First-principles data

formula  space group  functional  cell volume V (24 atoms) [Å³]
HfTiGe2O8  I-4  MACE-MPA-0+D3(BJ) (machine-learned potential)  239.2